First-principles data

Compound	Symmetry	Case	Functional	Remark	E − E(FM start) [meV per Mn atom]
tetragonal MnReIr8	No. 83	up-up-down spin configuration	MS1	doubtful	11.98